Simulation summary

Mg₄Ag₂In₃ (space group P1̄) by r²SCAN → plasma frequency 6.82 eV, rms Fermi velocity 10.4 ×10⁵ m/s, resistivity times mean free path 11.8 ×10⁻¹⁶ Ω m², lowest plasma frequency 6.19 eV, highest plasma frequency 7.32 eV, resistivity times mean free path along best axis 10.7 ×10⁻¹⁶ Ω m²
MnRu4Al3 (space group Pmmm) by r²SCAN → plasma frequency 4.76 eV, rms Fermi velocity 3.90 ×10⁵ m/s, resistivity times mean free path 10.1 ×10⁻¹⁶ Ω m², lowest plasma frequency 3.69 eV, highest plasma frequency 5.86 eV, resistivity times mean free path along best axis 7.13 ×10⁻¹⁶ Ω m²
Mo₂MnFe₃ (space group P6₃/mmc) by r²SCAN → plasma frequency 2.66 eV, rms Fermi velocity 2.11 ×10⁵ m/s, resistivity times mean free path 15.9 ×10⁻¹⁶ Ω m², lowest plasma frequency 2.12 eV, highest plasma frequency 2.89 eV, resistivity times mean free path along best axis 13.5 ×10⁻¹⁶ Ω m²
Pd₂Te₃ (space group R3̄c) by r2SCAN+rVV10 → plasma frequency 3.84 eV, rms Fermi velocity 5.36 ×10⁵ m/s, resistivity times mean free path 19.1 ×10⁻¹⁶ Ω m², lowest plasma frequency 3.70 eV, highest plasma frequency 4.10 eV, resistivity times mean free path along best axis 18.2 ×10⁻¹⁶ Ω m²
Au₂AgAl (space group I4/mmm) by r²SCAN → plasma frequency 8.89 eV, rms Fermi velocity 14.2 ×10⁵ m/s, resistivity times mean free path 8.86 ×10⁻¹⁶ Ω m², lowest plasma frequency 8.85 eV, highest plasma frequency 8.97 eV, resistivity times mean free path along best axis 8.66 ×10⁻¹⁶ Ω m²
FeRh5Cu2 (space group I4/mmm) by r²SCAN → plasma frequency 3.26 eV, rms Fermi velocity 2.41 ×10⁵ m/s, resistivity times mean free path 12.3 ×10⁻¹⁶ Ω m², lowest plasma frequency 3.23 eV, highest plasma frequency 3.32 eV, resistivity times mean free path along best axis 12.2 ×10⁻¹⁶ Ω m²
LaZnAs2 (space group P4/nmm) by r²SCAN → plasma frequency 3.77 eV, rms Fermi velocity 6.44 ×10⁵ m/s, resistivity times mean free path 24.4 ×10⁻¹⁶ Ω m², lowest plasma frequency 1.99 eV, highest plasma frequency 4.40 eV, resistivity times mean free path along best axis 18.5 ×10⁻¹⁶ Ω m²
La₄Cd₂TlIn (space group R3̄m) by r²SCAN → plasma frequency 2.64 eV, rms Fermi velocity 4.02 ×10⁵ m/s, resistivity times mean free path 33.4 ×10⁻¹⁶ Ω m², lowest plasma frequency 2.63 eV, highest plasma frequency 2.64 eV, resistivity times mean free path along best axis 33.3 ×10⁻¹⁶ Ω m²